platinum boride Pt₄B (P4/nmm, No. 129) by r2SCAN, intrinsic part, bands filled at 300 K → spin Hall conductivity in r2SCAN with the spin along its own flow 208 ħ/e S/cm, spin Hall conductivity in r2SCAN 616 ħ/e S/cm